monoclinic Na₂MnInS₄ in P2/m by DFT-r2SCAN → E_hull 37 meV per atom, cohesive energy 3.54 eV atom⁻¹, DOS(EF) 0.21 per eV per atom, bare linear specific-heat coefficient γb 3.92 mJ/(mol K²), crystal density 3.60 g/cc